Computed values

1. Sc8CO4N3 (R-3m): r2SCAN shear modulus 142 GPa, Young's modulus 343 GPa, Poisson ratio 0.20, density 4.37 g/cm³, hydrostatic bulk modulus 194 GPa, universal anisotropy index 0.01
2. bismuth germanate (I-43d): r2SCAN shear modulus 45 GPa, Young's modulus 108 GPa
3. Mg3RhCu2 (P4/mmm): r2SCAN shear modulus 46.7 GPa, Young's modulus 119 GPa, Poisson ratio 0.28, density 5.56 g/cm³, hydrostatic bulk modulus 88.7 GPa, universal anisotropy index 1.5
4. BaAgFeF7 (Cc): r²SCAN+U shear modulus 19.1 GPa, Young's modulus 50.2 GPa, Poisson ratio 0.31, density 5.01 g/cm³, hydrostatic bulk modulus 43.4 GPa, universal anisotropy index 1.7
5. magnesium hexafluorotitanate (R-3): r2SCAN shear modulus 31.4 GPa, Young's modulus 58.1 GPa, Poisson ratio -0.07, density 2.92 g/cm³, hydrostatic bulk modulus 12.4 GPa, universal anisotropy index 3.2
6. Pb2Bi2Te2Se3 (P-3m1): r²SCAN+rVV10 shear modulus 21 GPa, Young's modulus 53 GPa
7. V2Ni9Pd (P4/mmm): r2SCAN shear modulus 101 GPa, Young's modulus 263 GPa, Poisson ratio 0.30, density 9.18 g/cm³, hydrostatic bulk modulus 224 GPa, universal anisotropy index 0.66
8. CaCuAsO4 (Imma): r2SCAN shear modulus 38.3 GPa, Young's modulus 101 GPa, Poisson ratio 0.31, density 4.50 g/cm³, hydrostatic bulk modulus 81.3 GPa, universal anisotropy index 0.91
9. Ba2Ga3Al5 (Ibam): r2SCAN shear modulus 41.1 GPa, Young's modulus 99.3 GPa, Poisson ratio 0.21, density 4.50 g/cm³, hydrostatic bulk modulus 56.7 GPa, universal anisotropy index 0.05
10. V4WRu (P4/mmm): r2SCAN shear modulus 87.0 GPa, Young's modulus 233 GPa, Poisson ratio 0.34, density 9.94 g/cm³, hydrostatic bulk modulus 243 GPa, universal anisotropy index 0.49
11. Ti2Si (Pnma): r2SCAN shear modulus 80.7 GPa, Young's modulus 204 GPa, Poisson ratio 0.26, density 4.50 g/cm³, hydrostatic bulk modulus 140 GPa, universal anisotropy index 0.58
12. CaCuP4O12 (C2/c): r2SCAN shear modulus 19 GPa, Young's modulus 49 GPa